When rutile magnesium fluoride (at 300 K) is calculated with DFT-r2SCAN, the κL along a is 19 W/m·K, the κL,b is 19 W/m·K and the lattice thermal conductivity along the c axis is 30 W/m·K. When MgF2 (P42/mnm) is measured, the thermal conductivity is 21 W/(m K) (single crystal, in the basal plane) and the thermal conductivity is 30 W/(m K) (single crystal, along c). We ran DFT-r2SCAN on FePdSb4 in P2/m and found that its electric field gradient (EFG) Vzz at iron nuclei is -7.75 ×10²¹ V/m², its (Vxx − Vyy)/Vzz at the Fe site is 0.79, its electric field gradient (EFG) Vzz at palladium nuclei is -3.92 ×10²¹ V/m², its (Vxx − Vyy)/Vzz at the Pd site is 0.96, its Pd NQCC (absolute value) is 62.6 MHz and its highest zero-field quadrupole resonance frequency of the Pd nuclei is 16.7 MHz.